* chalcopyrite silver aluminium sulfide: DFT-r2SCAN electron-phonon contribution to the band gap temperature coefficient at 300 K (fixed lattice) -0.46 meV/K, constant-volume zero-point band-gap renormalisation -135 meV, constant-volume vibrational band-gap renormalisation at 300 K -221 meV
* wurtzite cadmium sulphide (P6_3mc): DFT-r2SCAN electron-phonon contribution to the band gap temperature coefficient at 300 K (fixed lattice) -0.49 meV/K, constant-volume zero-point band-gap renormalisation -87 meV, constant-volume vibrational band-gap renormalisation at 300 K -197 meV
* ordered ZnSn0.5Si0.5As2 (I-4): DFT-r2SCAN thermal expansion contribution to the band gap temperature coefficient at 300 K -0.11 meV/K, implicit (lattice dilation) part of the zero-point bandgap correction -25 meV, ΔEg(300 K) from thermal expansion (incl. zero-point) -42 meV
* CuYBaS3 (Cmcm): DFT-r2SCAN electron-phonon contribution to the band gap temperature coefficient at 300 K (fixed lattice) -0.31 meV/K, constant-volume zero-point band-gap renormalisation -117 meV, constant-volume vibrational band-gap renormalisation at 300 K -174 meV
* ordered GeSe0.75S0.25 (P-1): DFT-r2SCAN electron-phonon contribution to the band gap temperature coefficient at 300 K (fixed lattice) -0.21 meV/K, constant-volume zero-point band-gap renormalisation -51 meV, constant-volume vibrational band-gap renormalisation at 300 K -90 meV
* tetragonal strontium magnesium tungstate: DFT-r2SCAN thermal expansion contribution to the band gap temperature coefficient at 300 K -0.07 meV/K, implicit (lattice dilation) part of the zero-point bandgap correction -14 meV, ΔEg(300 K) from thermal expansion (incl. zero-point) -29 meV